First-principles data

## Pd₄PtInP in P4/mmm
PBEsol results
electrical resistivity of a square nanowire 8 nm wide at 300 K: 30.8 uOhm cm